Computed values

We ran r²SCAN on LaPd₂Zn₃ in P6/mmm and found that its mean Bader basin volume (La) is 22.4 Å³, its mean Bader basin volume (Pd) is 19.6 Å³ and its mean Bader basin volume (Zn) is 15.7 Å³.